DFT results

| Crystal | Space group | Functional | Result |
|---|---|---|---|
| C19H16N2O4 | P1 | r²SCAN+rVV10 | a-axis hole effective mass 2.2 m₀ |
| AgZn2Al intermetallic | Pmm2, #25 | r2SCAN | width of the hyperbolic region 0.00 eV; average interband contribution to Im(ε) in the 800–2500 nm range 67 |
| rubidium potassium neptunium chloride (Rb2KNpCl6) | P21/c, #14 | r²SCAN+U | electric field gradient V_zz at Rb -1.94 ×10²¹ V/m²; asymmetry parameter η of the Rb EFG tensor 0.72; magnitude of the Rb quadrupole coupling constant 6.25 MHz; highest pure quadrupole resonance frequency of rubidium 3.39 MHz; electric field gradient V_zz at K -0.32 ×10²¹ V/m²; asymmetry parameter η of the K EFG tensor 0.90 |
| calcium silver zirconium fluoride (CaAg2ZrF8) | Pmmm, #47 | r2SCAN | calculated band gap 2.97 eV |